- orthorhombic Sn<sub>2</sub>Ca<sub>3</sub>O<sub>7</sub> [Cmc2<sub>1</sub>]: fully quasi-harmonic phonons in HSE06 (with r²SCAN's k-mesh correction) full-QHA orientation-averaged linear expansion coefficient α<sub>L</sub> at 300 K with the HSE06 hybrid functional 8.5 ×10⁻⁶ K⁻¹